First-principles data

BiMgVO$_5$ (P2$_1$/c) by DFT-r2SCAN → hole Frohlich coupling 6.99, mean longitudinal polar phonon 55 meV